We ran r2SCAN+rVV10 on BeLiBr3 [P2_1/m, monoclinic] and found that its conventional cell volume (10 atoms) is 238.5 Å³.

We ran r2SCAN+D4 on ZnSe [P4/nmm, tetragonal] and found that its unit cell volume (Z = 2) is 90.29 Å³ and its volume per atom is 22.57 Å³.

We ran PBEsol on MnFeCo5Ni [P4/mmm] and found that its cell volume is 83.01 Å³, its number of atoms in the cell is 8 and its volume per atom is 10.38 Å³.

When CaTe2O5 [P42/nbc] is calculated with r²SCAN, the unit cell volume is 1110 Å³, the number of formula units Z is 8 and the volume per atom is 17.35 Å³.

When MnRu2Se5 [Cmc21] is calculated with r2SCAN+rVV10, the unit cell volume (160 atoms) is 2878 Å³ and the volume per atom is 17.99 Å³.

When GeSiCSn [P3m1, trigonal] is calculated with r²SCAN, the volume of the unit cell is 148.3 Å³, the number of formula units Z is 2 and the volume per atom is 18.53 Å³.

We ran vdW-DF2 on GaRuY [P-6m2, hexagonal] and found that its unit cell volume (3 atoms) is 63.83 Å³ and its volume per atom is 21.28 Å³.

We ran BEEF-vdW on Pt3CoHf12 [Fm-3, cubic] and found that its unit-cell volume is 1255 Å³ and its number of formula units Z is 4.